First-principles data

BLYP run on cyclohexasulfur (S) (remark: it relaxed far from the starting structure) finished: unit-cell volume (hexagonal axes, 18 atoms) = 2881 Å³
DFT-r2SCAN run on Sc5Fe2In4 (Pbam) finished: unit-cell volume = 445.7 Å³, number of formula units Z = 2
PET-OMat-S (machine-learned potential) run on FeAuB8 (iron gold boride) (C2/m) finished: unit-cell volume (Z = 2) = 168.2 Å³, volume per atom = 8.411 Å³
DFT-r2SCAN run on intermetallic NbMo (Cmmm) finished: unit-cell volume = 66.67 Å³, number of atoms in the cell = 4, volume per atom = 16.67 Å³